DFT results

We ran r²SCAN+rVV10 on trigonal MoSe2 [P31m, trigonal] and found that its lowest optical phonon frequency is 72 cm⁻¹ and its highest zone-centre vibrational frequency including the LO shift is 350 cm⁻¹. When rhombohedral Rb2CuRhBr6 [R-3, rhombohedral] is calculated with r²SCAN+rVV10, the lowest optical phonon frequency is 13 cm⁻¹, the highest zone-centre vibrational frequency including the LO shift is 227 cm⁻¹ and the vibrational frequency of copper moving in phase with its own copies is 90 cm⁻¹. When tetragonal HfS2 [P42/mnm, tetragonal] is calculated with r²SCAN+rVV10, the lowest optical phonon frequency is -14 cm⁻¹ and the highest zone-centre vibrational frequency including the LO shift is 426 cm⁻¹. When orthorhombic TiMoB4 [Cmcm, orthorhombic] is calculated with DFT (r2SCAN), the lowest optical phonon frequency is 143 cm⁻¹, the frequency of the highest optical mode at q = 0 neglecting LO–TO splitting is 880 cm⁻¹ and the rms vibrational wavenumber is 556 cm⁻¹. We ran r²SCAN+rVV10 on Cu2ZrSI4 [I4/m] and found that its lowest optical phonon frequency is -65 cm⁻¹ and its highest zone-centre vibrational frequency including the LO shift is 358 cm⁻¹. We ran r²SCAN+rVV10 on tetragonal LiHg2InTe4 [I-42m, tetragonal] and found that its lowest optical phonon frequency is 23 cm⁻¹ and its highest zone-centre vibrational frequency including the LO shift is 329 cm⁻¹. When tetragonal Cs2K8U5O20 [I4/mmm, tetragonal] is calculated with r²SCAN+rVV10, the lowest optical phonon frequency is 11 cm⁻¹, the highest zone-centre vibrational frequency including the LO shift is 787 cm⁻¹ and the vibrational frequency of potassium moving in phase with its own copies is 124 cm⁻¹. We ran r²SCAN+rVV10 on triclinic TlBiGe2Se6 [P1, triclinic] and found that its lowest optical phonon frequency is 22 cm⁻¹, its highest zone-centre vibrational frequency including the LO shift is 305 cm⁻¹ and its vibrational frequency of thallium moving in phase with its own copies is 37 cm⁻¹. When matlockite PbClF is calculated with r²SCAN+rVV10, the lowest optical phonon frequency is 48 cm⁻¹ and the maximum vibrational wavenumber is 359 cm⁻¹. We ran r²SCAN+rVV10 on hexagonal RbTh2PdAs3 [P-6m2, hexagonal] and found that its lowest optical phonon frequency is -33 cm⁻¹ and its highest zone-centre vibrational frequency including the LO shift is 210 cm⁻¹. We ran r²SCAN+rVV10 on Cs2SrI4 [I4/mmm] and found that its lowest optical phonon frequency is 37 cm⁻¹ and its maximum vibrational wavenumber is 119 cm⁻¹. When monoclinic ThCN [C2/m, monoclinic] is calculated with r²SCAN+rVV10, the lowest optical phonon frequency is 93 cm⁻¹, the highest zone-centre vibrational frequency including the LO shift is 1891 cm⁻¹ and the total hyperbolic bandwidth is 260 cm⁻¹. When rhombohedral Li4SeBr2 [R3m, rhombohedral] is calculated with r²SCAN+D4, the lowest optical phonon frequency is 29 cm⁻¹, the highest zone-centre vibrational frequency including the LO shift is 415 cm⁻¹, the total hyperbolic bandwidth is 177 cm⁻¹ and the frequency of the softest polar mode is 29 cm⁻¹. We ran r²SCAN+rVV10 on monoclinic TiReO5(CN) [Cm, monoclinic] and found that its lowest optical phonon frequency is 33 cm⁻¹, its highest zone-centre vibrational frequency including the LO shift is 2290 cm⁻¹, its total hyperbolic bandwidth is 617 cm⁻¹ and its frequency of the softest polar mode is 33 cm⁻¹. When TaC2O4 [Cm] is calculated with r²SCAN+rVV10, the lowest optical phonon frequency is 33 cm⁻¹, the highest zone-centre vibrational frequency including the LO shift is 1844 cm⁻¹, the total hyperbolic bandwidth is 694 cm⁻¹ and the frequency of the softest polar mode is 33 cm⁻¹. We ran r²SCAN+rVV10 on LiBaF3 [Pm-3m] and found that its lowest optical phonon frequency is 148 cm⁻¹, its highest zone-centre vibrational frequency including the LO shift is 511 cm⁻¹ and its vibrational frequency of lithium moving in phase with its own copies is 401 cm⁻¹. When SnS2 [R-3m] is calculated with r²SCAN+rVV10, the lowest optical phonon frequency is 23 cm⁻¹ and the highest zone-centre vibrational frequency including the LO shift is 361 cm⁻¹. We ran r²SCAN+rVV10 on monoclinic MoO3 [C2, monoclinic] and found that its lowest optical phonon frequency is -113 cm⁻¹ and its highest zone-centre vibrational frequency including the LO shift is 1017 cm⁻¹. We ran r²SCAN+rVV10 on orthorhombic Ba3PtTe2 [Immm, orthorhombic] and found that its lowest optical phonon frequency is 30 cm⁻¹ and its highest zone-centre vibrational frequency including the LO shift is 143 cm⁻¹. We ran r²SCAN+rVV10 on trigonal CaMg2Bi2 [P-3m1, trigonal] and found that its lowest optical phonon frequency is 60 cm⁻¹, its highest zone-centre vibrational frequency including the LO shift is 248 cm⁻¹ and its vibrational frequency of calcium moving in phase with its own copies is 149 cm⁻¹. When monoclinic PdP4S5 [Cm, monoclinic] is calculated with r²SCAN+rVV10, the lowest optical phonon frequency is 58 cm⁻¹ and the highest zone-centre vibrational frequency including the LO shift is 502 cm⁻¹. We ran r²SCAN+rVV10 on triclinic Zr2O3(CNO)2 [P-1, triclinic] and found that its lowest optical phonon frequency is 68 cm⁻¹, its highest zone-centre vibrational frequency including the LO shift is 2285 cm⁻¹, its total hyperbolic bandwidth is 666 cm⁻¹ and its frequency of the softest polar mode is 73 cm⁻¹. When monoclinic LiBePdBr5 [C2/m, monoclinic] is calculated with r²SCAN+rVV10, the lowest optical phonon frequency is 19 cm⁻¹, the highest zone-centre vibrational frequency including the LO shift is 572 cm⁻¹, the total hyperbolic bandwidth is 171 cm⁻¹ and the frequency of the softest polar mode is 154 cm⁻¹. When orthorhombic Ra2SrBr6 [Immm, orthorhombic] is calculated with r²SCAN+rVV10, the lowest optical phonon frequency is 42 cm⁻¹ and the maximum vibrational wavenumber is 149 cm⁻¹.